First-principles data

## tetragonal GeSi2 in I41/amd, no. 141, +2.4% biaxial strain in the (001) plane
PBEsol on HSE06 bands + spin-orbit coupling results
directionally averaged electron mobility at 300 K: 1339 cm2/V·s
average electron mobility in the strained plane at 300 K: 1941 cm2/V·s
μe at 300 K (⊥ strained plane): 136.5 cm2/V·s
Tr(μh)/3 at T = 300 K: 9452 cm2/V·s
mean μp within the strained plane at T = 300 K: 8274 cm2/V·s
mobility of holes along the normal to the strained plane at T = 300 K: 11810 cm2/V·s

## tetragonal Cu6PtRh in P4/mmm, no. 123
r²SCAN results
perceptual lightness L*: 83
CIELAB red-green coordinate a*: 1
b* value: 4
CIELAB chroma C*: 5

## tetragonal SnMnGe in I4mm, no. 107, spins up-down-up-down
r²SCAN results
total magnetic moment per atom: 0.00 Bohr magnetons per atom

## MnCo2Al4 in R-3m, (10-11) surface, ending in Al over Co, Al and Mn
r²SCAN results
surface energy γ: 2.18 J m⁻²

## Ag(110) on top of In2O3(110)
r²SCAN+rVV10 results
remark: this method failed a lab check: work of separation
ideal work of separation: 1.32 J m⁻²

## rhombohedral ordered Ga0.5Al0.5F3 (11-26) in R-3, no. 148
r²SCAN results
surface energy γ: 1.02 J m⁻²

## orthorhombic CuRbSe4 in P212121, no. 19
DD-r²SCANH with spin-orbit coupling results
calculated band-gap energy: 1.90 eV

## cubic Fe2Hf in Fd-3m, no. 227, spins parallel
PBEsol results
unit-cell edge length a: 6.873 angstrom
crystallographic density Dx: 11.88 g/cm^3
⟨dNN⟩: 2.570 angstrom
lab value: Fe2Hf (C15, Fd-3m): a = 7.028 Å (298 K)